Task: estimate the PBE+D3 result for hcp Ho [P6_3/mmc].
Answer: bulk modulus 43 GPa
When Ho (P63/mmc) is measured, the bulk modulus is 41.3 GPa (hcp, 300 K).

Task: estimate the DFT (PBEsol) result for trigonal GeSi10C [P3m1] (-1% biaxial strain parallel to (0001)) (remark: without LO-TO splitting).
Answer: highest zone-center phonon 719 cm⁻¹

Q: What does PET-MAD-S 1.6 (machine-learned potential) give for LaCuAs2 [R-3m]?
A: The lowest optical phonon at the zone centre (negative if imaginary) is 67.97 cm⁻¹.

Task: estimate the r2SCAN with HSE06's shift result for amorphous Ta63Al24La13 oxide (remark: a learned potential made the glass).
Answer: calculated Tauc gap 4.825 eV and refractive index at 633 nm 1.998

Q: What does DFT (r2SCAN) give for monoclinic MgCaF4 [P2_1/c]?
A: The shear modulus is 21 GPa and the Young's modulus is 58 GPa.

Q: What does r2SCAN+rVV10 give for rhombohedral MgCa4Se5 [R-3m] (T = 600 K)?
A: The lattice thermal conductivity is 3.2 W/(m K), the isotopically pure lattice thermal conductivity is 3.3 W/(m K), the lattice thermal conductivity in 100 nm grains is 2.7 W/(m K), the lattice thermal diffusivity is 1.9 mm²/s, the isochoric heat capacity is 1.66 MJ/(m³ K) and the heat capacity weighted anharmonic linewidth percent of frequency is 4.0.

Task: estimate the r2SCAN+rVV10 with HSE06 band edges result for a silver vacancy defect in orthorhombic Ag3SbSe4 [Pmn2_1] (4b site (0.2, 0.28, 0.37)).
Answer: transition level above valence band (0/-1) 0.05 eV and transition level below conduction band (0/-1) 0.83 eV

Q: What does r2SCAN + SOC give for holes in AgInGeSe4 [I-4]?
A: The highest power factor over relaxation time (300 K) is 18 ×10¹⁰ W/(m K² s), the highest power factor over relaxation time (600 K) is 39 ×10¹⁰ W/(m K² s) and the highest power factor over relaxation time (900 K) is 49 ×10¹⁰ W/(m K² s).

Task: estimate the DFT (r2SCAN) result for rhombohedral Be2Ag2RbF7 [R32].
Answer: energy above hull 61 meV/atom, cohesive energy 4.30 eV/atom and density 4.22 g/cm³

Task: estimate the r2SCAN+rVV10 shifted to the HSE06 gap result for orthorhombic UO2Br [Cmcm].
Answer: refractive index at long wavelengths 2.10, electronic permittivity 4.42, refractive index at 589 nm 2.18, birefringence at long wavelengths 0.143, birefringence at 589 nm 0.195 and Abbe number 17

Task: estimate the r2SCAN+rVV10 result for monoclinic Ca3Fr2I8 [C2/m].
Answer: mean Bader charge (Fr) 0.84 e, mean Bader charge (Ca) 1.53 e and mean Bader charge (I) -0.78 e

Task: estimate the DFT (r2SCAN) result for monoclinic PrSc3B4O12 (remark: 4f levels left out).
Answer: gap slope with pressure 27.1 meV/GPa, calculated gap slope with log volume -4.07 eV, calculated least direct gap slope with log volume -4.88 eV and hydrostatic bulk modulus 150 GPa

Task: estimate the DFT (r2SCAN) result for Tl [Im-3m].
Answer: interband ε2 (3 eV) 5.1 and interband ε2 (5 eV) 3.0

Q: What does DFT (r2SCAN) give for tetragonal Ir4ZrCa2Ge3 [P-4m2]?
A: The unscreened plasma energy of free electrons is 3.00 eV, the least unscreened plasma energy over polarisations is 2.08 eV, the lowest plasmon is 15.76 eV, the sunlight absorbed by an opaque piece is 51 %, the daylight through a 10 nm film is 32 % and the width of hyperbolic range is 0.00 eV.

Task: estimate the DFT (r2SCAN) result for monoclinic ZrHf2Sc3N6 [C2/m].
Answer: bulk modulus 241 GPa

Q: What does DFT (PBEsol) give for In substituting for Al (4-fold site) in Ca2Al2O5 [Fmmm] (1 in 8)?
A: The calculated widest gap near the Fermi level is 2.607 eV and the calculated gap between filled and empty levels is 2.607 eV.

Q: What does r2SCAN+rVV10 give for Ca2Cu [Pnma]?
A: The shear modulus is 13 GPa and the Young's modulus is 33 GPa.

Task: estimate the DFT (LDA) result for tetragonal CuPtCo2 [P4mm].
Answer: formation energy 0.03 eV per atom

Task: estimate the DFT (r2SCAN) result for tetragonal SnNa6O5 [I4mm].
Answer: field gradient Vzz (Sn) 4.64 ×10²¹ V/m² and field gradient's asymmetry (Sn) 0.00

Q: What does DFT (r2SCAN) give for CaMgZn [P4/nmm]?
A: The plasma frequency is 5.52 eV, the rms Fermi velocity is 7.34 ×10⁵ m/s, the resistivity times mean free path is 12.4 ×10⁻¹⁶ Ω m², the lowest plasma frequency is 3.60 eV, the highest plasma frequency is 6.26 eV and the resistivity times mean free path along best axis is 9.73 ×10⁻¹⁶ Ω m².

Task: estimate the DFT (r2SCAN) result for orthorhombic AlPtPdNi [Pmmm].
Answer: mean Bader basin volume (Ni) 11.2 Å³, mean Bader basin volume (Pd) 16.8 Å³, mean Bader basin volume (Pt) 20.4 Å³ and mean Bader basin volume (Al) 5.5 Å³

Q: What does DFT (r2SCAN) give for a self-localized hole in cubic Zn3CdSe4 [P-43m] (remark: no self-trapped carrier was found)?
A: The trapping energy is 0.00 eV.

Q: What does r2SCAN+U give for RbGaUCl6 [P-31c]?
A: The electrons per atom (filled shells, U 5f) is 2.7, the band centre from the valence band top (filled shells, U 5f) is -0.94 eV, the electrons per atom (filled shells, Cl 3p) is 5.4 and the band centre from the valence band top (filled shells, Cl 3p) is -2.62 eV.

Task: estimate the r2SCAN + SOC result for electrons as charge carriers in tetragonal Zn3P2S8 [P-4n2].
Answer: highest power factor over relaxation time (300 K) 5.5 ×10¹⁰ W/(m K² s), highest power factor over relaxation time (600 K) 13 ×10¹⁰ W/(m K² s) and highest power factor over relaxation time (900 K) 20 ×10¹⁰ W/(m K² s)